Task: estimate the r2SCAN+D4 result for cadmium thiochromite thiospinel.
Answer: unit cell volume 1075 Å³, number of atoms in the cell 56 and volume per atom 19.19 Å³

Q: What does DFT (r2SCAN) give for Li₆SiSr [R-3m]?
A: The unit cell volume (hexagonal axes, 24 atoms) is 535.2 Å³.